DFT results

copper chromium disulfide (space group R3m, no. 160) by HSE06 -> electronic part of the relative permittivity (εel) 9.16, refraction index 3.03, optical anisotropy Δn 0.044, R (below Eg) 0.253, electronic contribution to the polarizability 11.4 Å³ per formula unit
HfPdSn (110) on LiO (101̄2) by r2SCAN+rVV10 -> work of separation per unit area 5.10 J/m^2, minimum distance across the interface d_min 1.93 Å, interfacial dipole 1.29 eV
LaNiIr (space group Imma, no. 74) by r²SCAN -> optical dielectric constant (real part, 633 nm) -5.6, imaginary part of the dielectric function at 633 nm 20
C₁₀H₈BrNO₂ (space group P1̄, no. 2) by r2SCAN+rVV10 -> calculated smallest direct band-gap energy Eg,dir 3.03 eV
HfZr₃Si₄ (space group Pm, no. 6) by r²SCAN -> interband imaginary permittivity ε″ at 0.5 eV 61, interband imaginary permittivity ε″ at 0.75 eV 47, interband imaginary permittivity ε″ at 1 eV 39, interband imaginary permittivity ε″ at 1.25 eV 31, interband imaginary permittivity ε″ at 1.5 eV 26, interband imaginary permittivity ε″ at 2 eV 18
Sc₆MgIn (101) (space group P4/mmm, no. 123), terminated by 2 Sc, with ScIn beneath by r²SCAN -> E_vac − EF 2.9 eV
Ag2HgSiTe3Se (space group Cm), holes by r2SCAN + SOC (remark: The undoped crystal's own electrons and holes change the coefficient by 10 μV/K or more up to 10¹⁸ per cm³ at 600 K and up to 10¹⁹ at 900 K, and the second set's often at heavier doping and lower temperature too. Those values, of which some even have their sign reversed, hang on the gap, and on giving electrons and holes the same relaxation time. r2SCAN usually makes a gap too narrow. HSE06 gives these bands a gap of 0.83 eV) -> maximum power factor divided by relaxation time at 300 K 6.9 ×10¹⁰ W/(m K² s), maximum power factor divided by relaxation time at 600 K 22 ×10¹⁰ W/(m K² s), maximum power factor divided by relaxation time at 900 K 38 ×10¹⁰ W/(m K² s)
TlAsTe₂ (space group R3m, no. 160) by r2SCAN+rVV10 -> electronic density of states N(EF) with SO coupling 0.005 per eV per atom
ScAl₆GaN₈ (space group P3m1, no. 156) by PET-MAD-S 1.6 (machine-learned potential) -> average volume per atom 11 A^3/atom
Ni₂GaSnAl (space group Cm, no. 8) by LDA -> DOS near EF (about ±0.4 eV) 0.262 states/eV per atom
MgCd₃Zn₂S₆ (space group P3m1, no. 156) by PET-MAD-S 1.6 (machine-learned potential) -> average volume per atom 23 A^3/atom
Ir₇Pt (space group R3̄m, no. 166) by r2SCAN+rVV10, from the optical spectrum -> intraband plasma energy ħω_p 8.59 eV